First-principles data

tetragonal Na2(BF4)F (space group I-42m)
functional: DFT (r2SCAN)
magnetic moment: 0.00 μB per formula unit